Simulation summary

Q: What does PBEsol give for zincblende MgSe (space group F4̄3m)?
A: The lattice thermal conductivity (κxx + κyy + κzz)/3 at 300 K is 18.43 W/(m·K) and the Tr(κL)/3 at 300 K with zero isotopic mass variance is 19.75 W/(m·K).

Task: estimate the r2SCAN result for Nb₅B₈F₂ (space group R3̄m).
Answer: formation energy per atom -1.04 eV per atom

Task: estimate the PBEsol result for K2NbSbO6 (space group Fm-3m).
Answer: magnetic moment 0.00 μB/atom

Task: estimate the r2SCAN result for AlMgSc (space group Cmmm).
Answer: bulk modulus B 65 GPa

Task: estimate the LDA result for B1 ScSe.
Answer: c44 26.32 GPa, Voigt-Reuss-Hill Poisson ratio ν_VRH 0.289, polycrystalline P-wave velocity 5.522 km s⁻¹, isotropic aggregate VS 3.010 km s⁻¹ and Debye temperature ΘD from the average sound velocity 373.6 K

Q: What does PBEsol give for CuPt-type AlInP₂?
A: The bulk modulus B is 76 GPa.

Q: What does r2SCAN give for NaLaO2 (space group I41/amd)?
A: The ρ is 4.90 g/cm3, the E_compound − E_competing phases is -68 meV atom⁻¹ and the atomisation energy per atom is 5.56 eV per atom.

Q: What does PBE+D3(BJ) give for a sheet of BiSbSTe2 (space group R3m) (2 layers)?
A: The cleavage energy is 0.53 J/m2.

Q: What does WC give for NaAs₃ (space group R3̄m) (remark: without LO-TO splitting)?
A: The top zone-centre optical mode is 338 cm^-1.

Q: What does r2SCAN+rVV10 give for Fe3GeO6 (space group R3)?
A: The ρ is 5.65 g/cm3, the E_compound − E_competing phases is 50 meV atom⁻¹ and the atomisation energy per atom is 5.29 eV per atom.

Task: estimate the G0W0 from r2SCAN result for NaKSO₄ (space group P3m1).
Answer: lowest direct QP gap from one-shot GW starting from r2SCAN 9.13 eV and Eg,dir − Eg (G0W0 on r2SCAN) 0.04 eV

Task: estimate the PBEsol result for AlB₂N₂P (space group I4̄m2) (remark: doubtful).
Answer: ⟨ε∞⟩ 7.382 and long-wavelength refractive index n∞ averaged over polarisation directions 2.717

Q: What does HSE06+D3 give for ScYCCl₂ (space group P3m1)?
A: The magnetic moment is 0.00 μB/atom.

Q: What does r2SCAN+rVV10 give for CdLuKPo₃ (space group Cmcm)?
A: The formation energy per atom is -0.96 eV per atom.

Task: estimate the r2SCAN result for ZrCs₂F₆ (space group P6₃mc).
Answer: ρ 4.23 g/cm3, E_compound − E_competing phases 14 meV atom⁻¹ and atomisation energy per atom 5.05 eV per atom

Q: What does PBEsol, Reuss's bound at 300 K give for Sc₄CaP₄ (space group I4/mmm)?
A: The Reuss lower bound on the bulk modulus at T = 300 K from GGA-PBEsol is 74.8 GPa.